First-principles data

With r2SCAN+rVV10 shifted to the HSE06 gap, we obtain for Ag2GeTe2Se (Cmc21, orthorhombic) a refractive index n along [100] at λ = 589 nm of 3.07, a RI at 589 nm (along b) of 2.92 and a c-axis refractive index at 589 nm of 3.60.